Computed values

Formula	Symmetry	Method	Mean interband ε2 from 800 to 2500 nm
Ca2RhN2	I4/mmm	r²SCAN	13
Zr₃Rh₄Si₄	Immm	r²SCAN	25